Al2NiMn (No. 123); DFT (r2SCAN); magnetic moment: 2.69 μB per formula unit